DFT results

DFT-PBEsol gives rhombohedral Ru₆WMoGe₈ in R3 a unit cell volume (hexagonal axes) of 688.0 Å³ and a number of atoms in the cell of 48. DFT-r2SCAN gives tetragonal Co₂ReTi₃ in P4/mmm a unit cell volume of 81.97 Å³ and a number of formula units Z of 1. PET-OMAD-S+D3(BJ) (machine-learned potential) predicts that triclinic C₂₀H₁₀N₂ in P1̄ has a unit cell volume of 615.9 Å³ and a number of formula units Z of 2. DFT-r2SCAN predicts that monoclinic MoVO₅ in Cm has a unit cell volume (Z = 2) of 166.3 Å³ and a volume per atom of 11.88 Å³. DFT-PBEsol predicts that hexagonal WN in P6̄m2 has a unit cell volume of 20.20 Å³ and a number of formula units Z of 1. r²SCAN+rVV10 gives cubic BiNiLa in F4̄3m a unit cell volume (12 atoms) of 297.0 Å³. DFT-r2SCAN gives chalcopyrite SnCdAs₂ in I4̄2d a unit cell volume (Z = 4) of 454.0 Å³ and a volume per atom of 28.37 Å³. DFT-r2SCAN gives monoclinic Re₂Mo₃W₃Zr₄ in C2/m a unit cell volume of 435.1 Å³, a number of formula units Z of 2 and a volume per atom of 18.13 Å³. DFT-r2SCAN gives triclinic ScGeNbO₆ in P1̄ a unit cell volume of 769.7 Å³ and a number of atoms in the cell of 72. r²SCAN+U predicts that triclinic Mn₄O₇F in P1 has a unit cell volume of 115.3 Å³ and a number of atoms in the cell of 12. r²SCAN+rVV10 predicts that triclinic NbIn₇Hg₁₆Ag₈Se₃₂ in P1 has a unit cell volume (Z = 1) of 1797 Å³. DFT-PBEsol predicts that zinc-blende ZnS in F-43m has a unit cell volume (8 atoms) of 153.9 Å³. DFT-PBEsol gives PtCu3Al3 in R3m a unit cell volume (hexagonal axes) of 285.1 Å³, a number of atoms in the cell of 21 and a volume per atom of 13.57 Å³. HSEsol gives Zr2PdMn3Al2 in P3m1 a unit cell volume (Z = 1) of 139.6 Å³ and a volume per atom of 17.45 Å³. DFT-r2SCAN predicts that TiSi3 in I4/mmm has a unit cell volume of 110.2 Å³ and a number of atoms in the cell of 8. DFT-r2SCAN predicts that HgTe in F-43m has a unit cell volume (Z = 4) of 284.7 Å³.